{"compound": "Ti₅Nb", "space_group": "Cm", "method": "DFT (PBEsol)", "volume of the conventional unit cell (12 atoms) [Å³]": 201.2}
{"compound": "Sc₉Pt₁₀", "space_group": "P4/m", "method": "r2SCAN meta-GGA", "cell volume (19 atoms) [Å³]": 340.5}
{"compound": "Ag₃NbTeS₃", "space_group": "R3m", "method": "r2SCAN meta-GGA", "cell volume V (hexagonal axes) [Å³]": 684.7, "number of formula units Z": 3}
{"compound": "CdGa2Se4", "space_group": "I4/m", "method": "r²SCAN+rVV10", "cell volume (14 atoms) [Å³]": 356.4}
{"compound": "Ag₃Mg₄Mo₆O₂₄", "space_group": "P-1", "method": "r2SCAN meta-GGA", "cell volume V [Å³]": 533.9, "number of formula units Z": 1}
{"compound": "AuIn", "space_group": "P6₃/mmc", "method": "r2SCAN meta-GGA", "volume of the unit cell (4 atoms) [Å³]": 89.36}
{"compound": "SnSi7C8", "space_group": "Cm", "method": "DFT-LDA", "conventional cell volume [Å³]": 341.2, "number of formula units Z": 2, "volume per atom [Å³]": 10.66}
{"compound": "Al2Ga2TeSe2S", "space_group": "Pm", "method": "rVV10", "unit-cell volume [Å³]": 212.4, "number of atoms in the cell": 8}
{"compound": "layered LiRhO2", "space_group": "R-3m", "method": "r2SCAN meta-GGA", "unit cell volume (hexagonal axes) [Å³]": 112.8, "number of formula units Z": 3}
{"compound": "Ba₂ZnO₃", "space_group": "Immm", "method": "rigid-ion Morse (force field)", "unit-cell volume (Z = 2) [Å³]": 199.2, "volume per atom [Å³]": 16.60}
{"compound": "BaNiAlSi2", "space_group": "R-3m", "method": "r2SCAN meta-GGA", "unit cell volume (hexagonal axes, Z = 6) [Å³]": 603.3}
{"compound": "Ba2SrZnS4", "space_group": "Cmmm", "method": "DFT-LDA", "cell volume (16 atoms) [Å³]": 429.8}
{"compound": "Al₂NP", "space_group": "P3m1", "method": "DFT (PBE)", "unit cell volume (4 atoms) [Å³]": 60.99}
{"compound": "SnSi₃", "space_group": "P-4m2", "method": "DFT (PBE)", "unit-cell volume [Å³]": 95.47, "number of formula units Z": 1, "volume per atom [Å³]": 23.87}
{"compound": "GaBAs₂", "space_group": "Cm", "method": "r2SCAN meta-GGA", "cell volume (Z = 8) [Å³]": 577.3}
{"compound": "FeCl2", "space_group": "P42/mnm", "method": "AM05", "remark": "not the ground state", "volume of the conventional unit cell (Z = 2) [Å³]": 119.7, "volume per atom [Å³]": 19.95}
{"compound": "Ga2Sb2Se3Te3", "space_group": "P2/m", "method": "DFT-LDA", "cell volume [Å³]": 256.8, "number of formula units Z": 1}
{"compound": "SnSi4", "space_group": "R-3m", "method": "PET-OMat-S (machine-learned potential)", "cell volume V (hexagonal axes) [Å³]": 695.2, "number of formula units Z": 6}
{"compound": "TaPtSi2", "space_group": "Pmn21", "method": "r2SCAN meta-GGA", "conventional cell volume (8 atoms) [Å³]": 117.3}
{"compound": "strontium polonide", "space_group": "Fm-3m", "method": "DFT (PBEsol)", "conventional cell volume (Z = 4) [Å³]": 308.8, "volume per atom [Å³]": 38.60}
{"compound": "La₂Al", "space_group": "Pnma", "method": "DFT (PBEsol)", "volume of the unit cell (12 atoms) [Å³]": 349.6}
{"compound": "Mg4Pd5Zn", "space_group": "P4/mmm", "method": "r2SCAN meta-GGA", "cell volume V [Å³]": 153.1, "number of atoms in the cell": 10}
{"compound": "CdBeS₂", "space_group": "I-42d", "method": "HSE06 hybrid DFT", "cell volume (Z = 4) [Å³]": 303.7}
{"compound": "copper gallium oxide", "space_group": "R3m", "method": "DFT (PBEsol)", "cell volume (hexagonal axes, 12 atoms) [Å³]": 142.2, "volume per atom [Å³]": 11.85}